antifluorite Li$_2$Te by r²SCAN => vibrational entropy S$_{vib}$ at T = 50 K 10.8 J/(mol K), vibrational entropy S$_{vib}$ at T = 100 K 29.4 J/(mol K), vibrational entropy S$_{vib}$ at T = 200 K 63.6 J/(mol K), vibrational entropy S$_{vib}$ at T = 298 K 89.1 J/(mol K), vibrational entropy S$_{vib}$ at T = 600 K 138.6 J/(mol K), vibrational entropy S$_{vib}$ at T = 1000 K 176.1 J/(mol K)
hexagonal Dy$_6$FeTe$_2$ (P$\bar{6}$2m, hexagonal) by r2SCAN+rVV10 => vibrational entropy S$_{vib}$ at T = 50 K 69.3 J/(mol K), vibrational entropy S$_{vib}$ at T = 100 K 178.2 J/(mol K), vibrational entropy S$_{vib}$ at T = 200 K 319.5 J/(mol K), vibrational entropy S$_{vib}$ at T = 298 K 405.9 J/(mol K), vibrational entropy S$_{vib}$ at T = 600 K 560.7 J/(mol K), vibrational entropy S$_{vib}$ at T = 1000 K 675.0 J/(mol K)
orthorhombic Al$_2$Si$_2$Sr$_3$ (Immm, orthorhombic) by r²SCAN => vibrational entropy S$_{vib}$ at T = 50 K 23.8 J/(mol K), vibrational entropy S$_{vib}$ at T = 100 K 79.8 J/(mol K), vibrational entropy S$_{vib}$ at T = 200 K 170.8 J/(mol K), vibrational entropy S$_{vib}$ at T = 298 K 233.1 J/(mol K), vibrational entropy S$_{vib}$ at T = 600 K 350.0 J/(mol K), vibrational entropy S$_{vib}$ at T = 1000 K 438.2 J/(mol K)
orthorhombic MgO$_4$PdZn (Imma, orthorhombic) by r²SCAN => vibrational entropy S$_{vib}$ at T = 50 K 4.9 J/(mol K), vibrational entropy S$_{vib}$ at T = 100 K 22.4 J/(mol K), vibrational entropy S$_{vib}$ at T = 200 K 69.3 J/(mol K), vibrational entropy S$_{vib}$ at T = 298 K 114.1 J/(mol K), vibrational entropy S$_{vib}$ at T = 600 K 217.0 J/(mol K), vibrational entropy S$_{vib}$ at T = 1000 K 301.7 J/(mol K)
orthorhombic BaNaO$_9$P$_3$ (P2$_1$2$_1$2$_1$, orthorhombic) by r²SCAN => vibrational entropy S$_{vib}$ at T = 50 K 25 J/(mol K), vibrational entropy S$_{vib}$ at T = 100 K 78 J/(mol K), vibrational entropy S$_{vib}$ at T = 200 K 178 J/(mol K), vibrational entropy S$_{vib}$ at T = 298 K 260 J/(mol K), vibrational entropy S$_{vib}$ at T = 600 K 447 J/(mol K), vibrational entropy S$_{vib}$ at T = 1000 K 609 J/(mol K)
Ca2Ti3O8 (C2/m) by r²SCAN => vibrational entropy S$_{vib}$ at T = 50 K 12 J/(mol K), vibrational entropy S$_{vib}$ at T = 100 K 48 J/(mol K), vibrational entropy S$_{vib}$ at T = 200 K 143 J/(mol K), vibrational entropy S$_{vib}$ at T = 298 K 230 J/(mol K), vibrational entropy S$_{vib}$ at T = 600 K 422 J/(mol K), vibrational entropy S$_{vib}$ at T = 1000 K 581 J/(mol K)
β-O$_2$Te (Pbca, orthorhombic) by r2SCAN+rVV10 => vibrational entropy S$_{vib}$ at T = 50 K 8.1 J/(mol K), vibrational entropy S$_{vib}$ at T = 100 K 21.6 J/(mol K), vibrational entropy S$_{vib}$ at T = 200 K 46.5 J/(mol K), vibrational entropy S$_{vib}$ at T = 298 K 67.2 J/(mol K), vibrational entropy S$_{vib}$ at T = 600 K 111.9 J/(mol K), vibrational entropy S$_{vib}$ at T = 1000 K 148.5 J/(mol K) [measured: standard entropy 16.8 cal/(mol K) (tellurite, 298.15 K)]
CaGa2As2 (P63/mmc) by r²SCAN => vibrational entropy S$_{vib}$ at T = 50 K 17.0 J/(mol K), vibrational entropy S$_{vib}$ at T = 100 K 57.0 J/(mol K), vibrational entropy S$_{vib}$ at T = 200 K 124.5 J/(mol K), vibrational entropy S$_{vib}$ at T = 298 K 170.0 J/(mol K), vibrational entropy S$_{vib}$ at T = 600 K 254.5 J/(mol K), vibrational entropy S$_{vib}$ at T = 1000 K 318.0 J/(mol K)
monoclinic C$_4$CsF$_9$O$_3$S (P2$_1$, monoclinic) by r2SCAN+rVV10 => vibrational entropy S$_{vib}$ at T = 50 K 81 J/(mol K), vibrational entropy S$_{vib}$ at T = 100 K 160 J/(mol K), vibrational entropy S$_{vib}$ at T = 200 K 288 J/(mol K), vibrational entropy S$_{vib}$ at T = 298 K 389 J/(mol K), vibrational entropy S$_{vib}$ at T = 600 K 619 J/(mol K), vibrational entropy S$_{vib}$ at T = 1000 K 821 J/(mol K)
tetragonal Al$_2$PrZn$_2$ (I4/mmm, tetragonal) by r²SCAN => vibrational entropy S$_{vib}$ at T = 50 K 14.0 J/(mol K), vibrational entropy S$_{vib}$ at T = 100 K 51.0 J/(mol K), vibrational entropy S$_{vib}$ at T = 200 K 115.0 J/(mol K), vibrational entropy S$_{vib}$ at T = 298 K 160.0 J/(mol K), vibrational entropy S$_{vib}$ at T = 600 K 244.0 J/(mol K), vibrational entropy S$_{vib}$ at T = 1000 K 307.0 J/(mol K)
rhombohedral ordered Ba$_3$As$_{0.5}$P$_{1.5}$ (R3, rhombohedral) by r2SCAN+rVV10 => vibrational entropy S$_{vib}$ at T = 50 K 47.0 J/(mol K), vibrational entropy S$_{vib}$ at T = 100 K 103.5 J/(mol K), vibrational entropy S$_{vib}$ at T = 200 K 179.0 J/(mol K), vibrational entropy S$_{vib}$ at T = 298 K 226.5 J/(mol K), vibrational entropy S$_{vib}$ at T = 600 K 312.5 J/(mol K), vibrational entropy S$_{vib}$ at T = 1000 K 376.0 J/(mol K)
hexagonal I$_3$Mo (P6$_3$/mcm, hexagonal) by r2SCAN+U+rVV10 => vibrational entropy S$_{vib}$ at T = 50 K 40.8 J/(mol K), vibrational entropy S$_{vib}$ at T = 100 K 87.6 J/(mol K), vibrational entropy S$_{vib}$ at T = 200 K 148.8 J/(mol K), vibrational entropy S$_{vib}$ at T = 298 K 187.2 J/(mol K), vibrational entropy S$_{vib}$ at T = 600 K 256.0 J/(mol K), vibrational entropy S$_{vib}$ at T = 1000 K 306.4 J/(mol K) [measured: I3Mo (phase not stated): standard entropy 209 J/(mol K) (298 K)]
tetragonal BiIrMnO$_6$ (P4$_2$nm, tetragonal) by r2SCAN+U => vibrational entropy S$_{vib}$ at T = 50 K 16.2 J/(mol K), vibrational entropy S$_{vib}$ at T = 100 K 50.4 J/(mol K), vibrational entropy S$_{vib}$ at T = 200 K 126.0 J/(mol K), vibrational entropy S$_{vib}$ at T = 298 K 189.9 J/(mol K), vibrational entropy S$_{vib}$ at T = 600 K 327.6 J/(mol K), vibrational entropy S$_{vib}$ at T = 1000 K 437.4 J/(mol K)
rhombohedral In$_6$MoO$_{12}$ (R$\bar{3}$, rhombohedral) by r²SCAN => vibrational entropy S$_{vib}$ at T = 50 K 32 J/(mol K), vibrational entropy S$_{vib}$ at T = 100 K 112 J/(mol K), vibrational entropy S$_{vib}$ at T = 200 K 274 J/(mol K), vibrational entropy S$_{vib}$ at T = 298 K 408 J/(mol K), vibrational entropy S$_{vib}$ at T = 600 K 697 J/(mol K), vibrational entropy S$_{vib}$ at T = 1000 K 931 J/(mol K)
hexagonal Br$_9$Cs$_3$In$_2$ (P6$_3$/mmc, hexagonal) by r2SCAN+rVV10 => vibrational entropy S$_{vib}$ at T = 50 K 172 J/(mol K), vibrational entropy S$_{vib}$ at T = 100 K 353 J/(mol K), vibrational entropy S$_{vib}$ at T = 200 K 573 J/(mol K), vibrational entropy S$_{vib}$ at T = 298 K 708 J/(mol K), vibrational entropy S$_{vib}$ at T = 600 K 949 J/(mol K), vibrational entropy S$_{vib}$ at T = 1000 K 1127 J/(mol K)
orthorhombic AlInSe$_3$ (Cmc2$_1$, orthorhombic) by r2SCAN+rVV10 => vibrational entropy S$_{vib}$ at T = 50 K 26.5 J/(mol K), vibrational entropy S$_{vib}$ at T = 100 K 69.0 J/(mol K), vibrational entropy S$_{vib}$ at T = 200 K 135.0 J/(mol K), vibrational entropy S$_{vib}$ at T = 298 K 180.0 J/(mol K), vibrational entropy S$_{vib}$ at T = 600 K 264.0 J/(mol K), vibrational entropy S$_{vib}$ at T = 1000 K 327.0 J/(mol K)
orthorhombic HILi$_2$O (Pnma, orthorhombic) by r²SCAN => vibrational entropy S$_{vib}$ at T = 50 K 22.0 J/(mol K), vibrational entropy S$_{vib}$ at T = 100 K 46.0 J/(mol K), vibrational entropy S$_{vib}$ at T = 200 K 86.5 J/(mol K), vibrational entropy S$_{vib}$ at T = 298 K 119.5 J/(mol K), vibrational entropy S$_{vib}$ at T = 600 K 189.5 J/(mol K), vibrational entropy S$_{vib}$ at T = 1000 K 246.5 J/(mol K)
galenobismutite (Bi$_2$PbS$_4$) by r2SCAN+rVV10 => vibrational entropy S$_{vib}$ at T = 50 K 53.9 J/(mol K), vibrational entropy S$_{vib}$ at T = 100 K 121.1 J/(mol K), vibrational entropy S$_{vib}$ at T = 200 K 219.8 J/(mol K), vibrational entropy S$_{vib}$ at T = 298 K 284.9 J/(mol K), vibrational entropy S$_{vib}$ at T = 600 K 403.9 J/(mol K), vibrational entropy S$_{vib}$ at T = 1000 K 492.1 J/(mol K)
Cr2VMoO6 (R3) by r2SCAN+U => vibrational entropy S$_{vib}$ at T = 50 K 4 J/(mol K), vibrational entropy S$_{vib}$ at T = 100 K 24 J/(mol K), vibrational entropy S$_{vib}$ at T = 200 K 88 J/(mol K), vibrational entropy S$_{vib}$ at T = 298 K 153 J/(mol K), vibrational entropy S$_{vib}$ at T = 600 K 300 J/(mol K), vibrational entropy S$_{vib}$ at T = 1000 K 421 J/(mol K)
triclinic C$_{10}$H$_{12}$S$_4$ (P$\bar{1}$, triclinic) by r2SCAN+rVV10 => vibrational entropy S$_{vib}$ at T = 50 K 39 J/(mol K), vibrational entropy S$_{vib}$ at T = 100 K 104 J/(mol K), vibrational entropy S$_{vib}$ at T = 200 K 221 J/(mol K), vibrational entropy S$_{vib}$ at T = 298 K 317 J/(mol K), vibrational entropy S$_{vib}$ at T = 600 K 554 J/(mol K), vibrational entropy S$_{vib}$ at T = 1000 K 790 J/(mol K)
tetragonal Mg$_2$MnO$_4$Zn (I$\bar{4}$2m, tetragonal) by r2SCAN+U => vibrational entropy S$_{vib}$ at T = 50 K 8.0 J/(mol K), vibrational entropy S$_{vib}$ at T = 100 K 33.6 J/(mol K), vibrational entropy S$_{vib}$ at T = 200 K 92.8 J/(mol K), vibrational entropy S$_{vib}$ at T = 298 K 147.2 J/(mol K), vibrational entropy S$_{vib}$ at T = 600 K 268.0 J/(mol K), vibrational entropy S$_{vib}$ at T = 1000 K 364.8 J/(mol K)
monoclinic Ba$_3$In$_2$P$_4$ (C2/c, monoclinic) by r2SCAN+rVV10 => vibrational entropy S$_{vib}$ at T = 50 K 53.1 J/(mol K), vibrational entropy S$_{vib}$ at T = 100 K 135.0 J/(mol K), vibrational entropy S$_{vib}$ at T = 200 K 258.3 J/(mol K), vibrational entropy S$_{vib}$ at T = 298 K 340.2 J/(mol K), vibrational entropy S$_{vib}$ at T = 600 K 492.3 J/(mol K), vibrational entropy S$_{vib}$ at T = 1000 K 606.6 J/(mol K)
cubic FeGaRuTa (F$\bar{4}$3m, cubic) by r²SCAN => vibrational entropy S$_{vib}$ at T = 50 K 5.6 J/(mol K), vibrational entropy S$_{vib}$ at T = 100 K 29.2 J/(mol K), vibrational entropy S$_{vib}$ at T = 200 K 78.0 J/(mol K), vibrational entropy S$_{vib}$ at T = 298 K 113.2 J/(mol K), vibrational entropy S$_{vib}$ at T = 600 K 180.0 J/(mol K), vibrational entropy S$_{vib}$ at T = 1000 K 230.4 J/(mol K)
monoclinic Ag$_2$Mn$_3$S$_6$ (C2/m, monoclinic) by r²SCAN => vibrational entropy S$_{vib}$ at T = 50 K 50 J/(mol K), vibrational entropy S$_{vib}$ at T = 100 K 129 J/(mol K), vibrational entropy S$_{vib}$ at T = 200 K 266 J/(mol K), vibrational entropy S$_{vib}$ at T = 298 K 364 J/(mol K), vibrational entropy S$_{vib}$ at T = 600 K 548 J/(mol K), vibrational entropy S$_{vib}$ at T = 1000 K 686 J/(mol K)
cubic P$_2$Sr$_3$ (Ia$\bar{3}$, cubic) by r2SCAN+rVV10 => vibrational entropy S$_{vib}$ at T = 50 K 23.5 J/(mol K), vibrational entropy S$_{vib}$ at T = 100 K 68.0 J/(mol K), vibrational entropy S$_{vib}$ at T = 200 K 137.5 J/(mol K), vibrational entropy S$_{vib}$ at T = 298 K 184.0 J/(mol K), vibrational entropy S$_{vib}$ at T = 600 K 268.5 J/(mol K), vibrational entropy S$_{vib}$ at T = 1000 K 332.0 J/(mol K)
CsCrP2O7 (P21/c) by r2SCAN+U => vibrational entropy S$_{vib}$ at T = 50 K 20 J/(mol K), vibrational entropy S$_{vib}$ at T = 100 K 57 J/(mol K), vibrational entropy S$_{vib}$ at T = 200 K 132 J/(mol K), vibrational entropy S$_{vib}$ at T = 298 K 196 J/(mol K), vibrational entropy S$_{vib}$ at T = 600 K 343 J/(mol K), vibrational entropy S$_{vib}$ at T = 1000 K 471 J/(mol K)
monoclinic La$_2$S$_6$ScV (P2$_1$/c, monoclinic) by r²SCAN => vibrational entropy S$_{vib}$ at T = 50 K 28 J/(mol K), vibrational entropy S$_{vib}$ at T = 100 K 93 J/(mol K), vibrational entropy S$_{vib}$ at T = 200 K 215 J/(mol K), vibrational entropy S$_{vib}$ at T = 298 K 303 J/(mol K), vibrational entropy S$_{vib}$ at T = 600 K 469 J/(mol K), vibrational entropy S$_{vib}$ at T = 1000 K 595 J/(mol K)
monoclinic CaCoN$_3$ (C2/m, monoclinic) by r²SCAN => vibrational entropy S$_{vib}$ at T = 50 K 8.5 J/(mol K), vibrational entropy S$_{vib}$ at T = 100 K 29.5 J/(mol K), vibrational entropy S$_{vib}$ at T = 200 K 71.0 J/(mol K), vibrational entropy S$_{vib}$ at T = 298 K 104.5 J/(mol K), vibrational entropy S$_{vib}$ at T = 600 K 176.5 J/(mol K), vibrational entropy S$_{vib}$ at T = 1000 K 235.0 J/(mol K)
CuIn2AsTe2 (I-4m2) by r2SCAN+rVV10 => vibrational entropy S$_{vib}$ at T = 50 K 43.2 J/(mol K), vibrational entropy S$_{vib}$ at T = 100 K 104.4 J/(mol K), vibrational entropy S$_{vib}$ at T = 200 K 192.6 J/(mol K), vibrational entropy S$_{vib}$ at T = 298 K 249.0 J/(mol K), vibrational entropy S$_{vib}$ at T = 600 K 351.0 J/(mol K), vibrational entropy S$_{vib}$ at T = 1000 K 427.2 J/(mol K)
Ga4BiAs3 (Amm2) by r2SCAN+rVV10 => vibrational entropy S$_{vib}$ at T = 50 K 39.2 J/(mol K), vibrational entropy S$_{vib}$ at T = 100 K 104.8 J/(mol K), vibrational entropy S$_{vib}$ at T = 200 K 211.2 J/(mol K), vibrational entropy S$_{vib}$ at T = 298 K 284.0 J/(mol K), vibrational entropy S$_{vib}$ at T = 600 K 419.2 J/(mol K), vibrational entropy S$_{vib}$ at T = 1000 K 520.0 J/(mol K)
monoclinic CeIrO$_6$Sr$_2$ (P2$_1$/c, monoclinic) by r²SCAN => vibrational entropy S$_{vib}$ at T = 50 K 20 J/(mol K), vibrational entropy S$_{vib}$ at T = 100 K 70 J/(mol K), vibrational entropy S$_{vib}$ at T = 200 K 168 J/(mol K), vibrational entropy S$_{vib}$ at T = 298 K 245 J/(mol K), vibrational entropy S$_{vib}$ at T = 600 K 403 J/(mol K), vibrational entropy S$_{vib}$ at T = 1000 K 526 J/(mol K)
monoclinic F$_8$Ni$_2$Sr (C2, monoclinic) by r2SCAN+U => vibrational entropy S$_{vib}$ at T = 50 K 20 J/(mol K), vibrational entropy S$_{vib}$ at T = 100 K 69 J/(mol K), vibrational entropy S$_{vib}$ at T = 200 K 170 J/(mol K), vibrational entropy S$_{vib}$ at T = 298 K 254 J/(mol K), vibrational entropy S$_{vib}$ at T = 600 K 426 J/(mol K), vibrational entropy S$_{vib}$ at T = 1000 K 561 J/(mol K)